Simulation summary

Within r2SCAN, trigonal PtBaTeO<sub>6</sub> in #149 is found to have a m<sub>e</sub>* (∥ ab) of 1.4 m_e and an electron effective mass along c of 8.7 m_e.

orthorhombic Al<sub>4</sub>PdRhSc<sub>2</sub> in #38 was studied in r2SCAN (remark: metallic, and in good metals electrons carry most of the heat), where its bulk-to-shear modulus ratio equals 2.16, its speed of longitudinal sound waves equals 6.14 km/s, its shear-wave speed c<sub>s</sub> equals 3.28 km/s, its average speed of sound equals 3.67 km/s, its θ<sub>D</sub> equals 423 K and its κ<sub>min</sub> equals 1.1 W m-1 K-1.

Within r2SCAN+rVV10, monoclinic GaRbAs in #12 is found to have a Bader partial charge averaged over Rb sites of 0.73 e, a Bader partial charge averaged over Ga sites of 0.38 e and a Bader partial charge averaged over As sites of -1.11 e.

Within r2SCAN, the (10-17) surface of rhombohedral InNaS<sub>2</sub> in #166 is found to have an E<sub>surf</sub> of 0.4 J/m2.